GGA-PBEsol run on InAgAu in I4mm, Mg substitutional on In, 11.1% Mg substitution (remark: doubtful: the cells may differ in a second way, such as a distortion that only some of them made, so their differences needn't come from the stated change) finished: doped-site bond distance d_avg, averaged over the 12 nearest neighbours = 2.987 angstrom